Calculated properties

According to HSE06, with r2SCAN's spin-orbit correction, Ag2SiS3 (space group P21/c, No. 14) has a calculated band gap E_g in the photovoltaic cell of 2.51 eV.